AgTlTe (Pnma); r2SCAN+rVV10; shear modulus: 11.8 GPa; modulus of elasticity in tension: 32.6 GPa; lateral contraction ratio ν: 0.38; calculated density: 8.79 g/cm3; B: 43.9 GPa; A^U: 1.2
Pt₆Ca₂Si (C2/m); DFT (r2SCAN); shear modulus: 57.3 GPa; modulus of elasticity in tension: 153 GPa; lateral contraction ratio ν: 0.34; calculated density: 13.4 g/cm3; B: 157 GPa; A^U: 0.77